Computed values

r2SCAN gives Li2Mg2Rh2InGa (space group P-4m2) a width of the hyperbolic frequency range of 0.00 eV and an interband ε2 averaged over 800–2500 nm of 21.

r2SCAN predicts that SrCuAu4Ga2 (space group R-3m) has a width of the hyperbolic frequency range of 0.20 eV and an interband ε2 averaged over 800–2500 nm of 30.

r2SCAN gives MoCrRuPt (space group Pmmm) a width of the hyperbolic frequency range of 0.00 eV and an interband ε2 averaged over 800–2500 nm of 43.

r2SCAN gives La5Rh2Pd2 (space group Cmce) a width of the hyperbolic frequency range of 0.00 eV and an interband ε2 averaged over 800–2500 nm of 48.

r2SCAN predicts that SrCu2Al2 (space group P4/nmm) has a width of the hyperbolic frequency range of 0.00 eV and an interband ε2 averaged over 800–2500 nm of 33.

r2SCAN predicts that Au2GeTe (space group R-3m) has a width of the hyperbolic frequency range of 0.00 eV and an interband ε2 averaged over 800–2500 nm of 49.

r2SCAN gives Y4Mg3Cu2 (space group C2/m) a width of the hyperbolic frequency range of 0.00 eV and an interband ε2 averaged over 800–2500 nm of 39.

r2SCAN predicts that LaPdGe (space group I4_1md) has a width of the hyperbolic frequency range of 0.00 eV and an interband ε2 averaged over 800–2500 nm of 36.